Ca2SnO4 (P2_1/c) by r²SCAN => unit-cell volume (28 atoms) 425.1 Å³
PtNi2CuRu4 (P4mm) by r²SCAN => unit cell volume 102.4 Å³, number of atoms in the cell 8
Xe (P6_3/mmc) by HSE06+D3 (remark: doubtful: two programs disagree under rVV10) => volume of the unit cell 143.6 Å³, number of atoms in the cell 2
Au5Ag4Ge (P4/mmm) by SevenNet-l3i5 (machine-learned potential) => unit-cell volume 181.5 Å³, number of formula units Z 1, volume per atom 18.15 Å³